Computed values

compound & space group & functional & remark & result \\
\hline
LaRhF6 (lanthanum rhodium fluoride) & R-3 & r²SCAN & - & electric field gradient V_zz at F 14.1 ×10²¹ V/m²; quadrupole asymmetry parameter for fluorine 0.09 \\
CaNi3(CO3)4 & R32 & r²SCAN+U and HSE06 & signs depend on the cell's orientation & piezoelectric constant d11 5.2 pC/N; piezoelectric constant d14 -10.3 pC/N \\
Sr2Au3Ge (strontium gold germanide) & Pmm2 & r²SCAN & - & C11 56.6 GPa; C12 36.9 GPa; C13 40.9 GPa; C22 131 GPa; C23 58.7 GPa; C33 123 GPa \\
Ca-Mg-Rh compound Ca3Mg4Rh4 & Immm & r²SCAN & - & CIE 1976 lightness 78; colour parameter a* 2; CIELAB b* 0.00; colour coordinate C* (CIELAB) 2 \\